When FeRhPtZn (space group F-43m) is calculated with r²SCAN, the mean Bader basin volume (Fe) is 9.9 Å³, the mean Bader basin volume (Rh) is 16.0 Å³, the mean Bader basin volume (Pt) is 18.7 Å³ and the mean Bader basin volume (Zn) is 10.2 Å³. When C6H11NO2 (space group P21/c) is calculated with r2SCAN+rVV10, the mean Bader basin volume (C) is 7.5 Å³, the mean Bader basin volume (H) is 5.6 Å³, the mean Bader basin volume (O) is 16.9 Å³ and the mean Bader basin volume (N) is 13.1 Å³.